| Formula | Symmetry | Method | K<sub>0</sub> [GPa] |
|---|---|---|---|
| LaPtPd4 | Cmmm | r²SCAN | 150 |
| Ca2PtN2 | I4/mmm | SevenNet-l3i5 (machine-learned potential) | 66 |
| Ti<sub>36</sub>N<sub>43</sub> | R3 | r²SCAN | 235 |
| KBCl<sub>4</sub> | P2<sub>1</sub>/m | r2SCAN+rVV10 | 13 |
| Ta<sub>4</sub>GaC<sub>3</sub> | P6<sub>3</sub>/mmc | r²SCAN | 254 |
| NaAlS<sub>2</sub> | P-3m1 | r²SCAN | 66 |
| La<sub>4</sub>BiAs<sub>2</sub>P | P2/m | r2SCAN+rVV10 | 67 |
| Zr3PdPt2In2Ga | Amm2 | r²SCAN | 149 |